Calculated properties

With PBEsol, we obtain for HfPtZn (Cmcm, #63) a total magnetic moment of 0.00 μB per formula unit.
Calculations on stannite Cu2HgGeTe4 (I-42m) with r2SCAN+rVV10 yield a total magnetic moment of 0.00 μB per formula unit.
Calculations on Ca4BN3H2 (R-3m, #166) with r2SCAN yield a total magnetic moment of 0.00 μB per formula unit.
Calculations on EuPd2Ge2 (P4/nmm) with revPBE (remark: another spin order may be lower) yield a total magnetic moment of 7.09 μB per formula unit.
Calculations on MoAu5 (Cmmm) with r2SCAN+rVV10 (remark: not the ground state) yield a total magnetic moment of 3.00 μB per formula unit.
Calculations on Mn4VFeAl2 (P4/mmm, #123) with mBEEF (remark: doubtful; another spin order may be lower) yield a total magnetic moment of 10.87 μB per formula unit.
With r2SCAN+rVV10, we obtain for BiAlSe3 (Cmc21) a total magnetic moment of 0.00 μB per formula unit.
Calculations on ZrNbSi (P4/nmm, #129) with r2SCAN yield a total magnetic moment of 0.00 μB per formula unit.
Calculations on Sr2Cu3O5 (Immm, #71) with r2SCAN yield a total magnetic moment of 0.00 μB per formula unit.
With PBEsol+SOC, we obtain for La4CoPdN4 (Cmmm, #65) (remark: another spin order may be lower) a total magnetic moment of 1.45 μB per formula unit.
Calculations on molybdenum(IV) oxide (Pbcn, #60) with r2SCAN+U yield a total magnetic moment of 2.00 μB per formula unit.
With r2SCAN, we obtain for Lu5Pb3 (P63/mcm, #193) a total magnetic moment of 0.00 μB per formula unit.
Calculations on dolomite-type SrSn(BO3)2 (R-3) with r2SCANh yield a total magnetic moment of 0.00 μB per formula unit.
Calculations on NiZrS2 (P2/m, #10) with r2SCAN yield a total magnetic moment of 0.00 μB per formula unit.
Calculations on vanadium trifluoride oxide (P42nm, #102) with HSE06+D3 yield a total magnetic moment of 0.00 μB per formula unit.
With rev-vdW-DF2, we obtain for dizirconium carbide (P-3m1, #164) a total magnetic moment of 0.00 μB per formula unit.